{"compound": "ZnNa2GeO4", "space_group": "No. 7", "method": "DFT-r2SCAN", "max. k_t² [%]": 12.3, "maximum longitudinal piezoelectric coefficient d33 [pC/N]": 16.9, "maximum longitudinal piezoelectric stress coefficient [C/m²]": 0.95, "maximum e31,f [C/m²]": 1.13, "maximum longitudinal piezoelectric voltage coefficient [mV m/N]": 206.0, "maximum piezoelectric energy-harvesting FOM (e31,f)²/(ε_0ε_r) [GPa]": 19.0}